DFT (PBE) gives Ti2PTe2 (R-3m, No. 166) a volume of the unit cell (hexagonal axes, Z = 3) of 350.4 Å³ and a volume per atom of 23.36 Å³. DFT (PBEsol) gives tI32-BaGe3 a volume of the unit cell (32 atoms) of 749.4 Å³. PET-MAD-S 1.6 (machine-learned potential) predicts that FrPdH (Cmcm) has a volume of the unit cell of 335.7 Å³ and a number of atoms in the cell of 12. DFT (PBEsol) gives HgZn5Te6 (Pm, No. 6) a volume of the unit cell (12 atoms) of 347.6 Å³ and a volume per atom of 28.97 Å³. MS1 gives LuAlTa2O8 (Cmmm, No. 65) a volume of the unit cell (24 atoms) of 279.3 Å³. BEEF-vdW gives Ba2Au3Ga (Pmm2, No. 25) a volume of the unit cell (Z = 1) of 178.1 Å³. DFT (r2SCAN) predicts that WNb3Si3Ge (Pm, No. 6) has a volume of the unit cell of 127.7 Å³ and a number of formula units Z of 1. r²SCAN+U gives CoFe3Rh8O16 (P-4m2, No. 115) a volume of the unit cell of 314.2 Å³ and a number of atoms in the cell of 28. r²SCAN+rVV10 gives La2FeS4 (P-1, No. 2) a volume of the unit cell of 323.5 Å³, a number of formula units Z of 2 and a volume per atom of 23.11 Å³. DFT (PBE) gives rhombohedral Sb (R-3m) a volume of the unit cell (hexagonal axes) of 191.2 Å³ and a number of atoms in the cell of 6. DFT (PBEsol) gives Ni3Ag3In2 (Pm, No. 6) a volume of the unit cell of 120.1 Å³ and a number of formula units Z of 1. DFT (r2SCAN) predicts that Ca8CoSi8F48 (P1, No. 1) has a volume of the unit cell (Z = 1) of 900.9 Å³.